Calculated properties

Task: estimate the PBEsol result for cubic Li$_8$S$_3$Se in #221.
Answer: volume of the unit cell 188.0 Å³ and number of atoms in the cell 12

Q: What does r2SCAN give for tetragonal N$_4$Ta$_3$Zr$_5$ in #99?
A: The cell volume V (Z = 1) is 176.4 Å³.

Task: estimate the r2SCAN result for Ca3Mg6SbP2As3 in P31m.
Answer: unit cell volume (Z = 1) 353.3 Å³ and volume per atom 23.55 Å³

Q: What does LDA give for monoclinic CdPb$_5$S$_6$ in #12?
A: The unit cell volume (24 atoms) is 584.6 Å³ and the volume per atom is 24.36 Å³.

Task: estimate the PBEsol result for tetragonal S$_5$V$_2$ in #139.
Answer: cell volume V (Z = 2) 395.9 Å³ and volume per atom 28.28 Å³

Q: What does PBEsol give for trigonal GeO$_4$Sn in #149?
A: The unit cell volume is 245.5 Å³, the number of atoms in the cell is 12 and the volume per atom is 20.46 Å³.

Task: estimate the r2SCAN result for Pr4InGe3 in Pmm2.
Answer: unit cell volume (Z = 1) 217.8 Å³

Task: estimate the r2SCAN result for monoclinic Ho$_2$Ru$_2$ScSi$_3$ in #12.
Answer: unit-cell volume 580.5 Å³, number of atoms in the cell 32 and volume per atom 18.14 Å³

Q: What does PET-MAD-S 1.6 (machine-learned potential) give for monoclinic B$_4$MoNb$_4$W$_3$ in #8?
A: The cell volume V is 309.6 Å³ and the number of atoms in the cell is 24.

Q: What does r2SCAN give for NbAg7 in Fm-3m?
A: The unit cell volume (Z = 4) is 560.3 Å³.

Task: estimate the r2SCAN result for orthorhombic CuGa$_4$RhY$_2$ in #38.
Answer: unit cell volume 285.1 Å³ and number of formula units Z 2

Task: estimate the r2SCAN result for tetragonal AuNiPdTi in #119.
Answer: unit cell volume (Z = 2) 114.9 Å³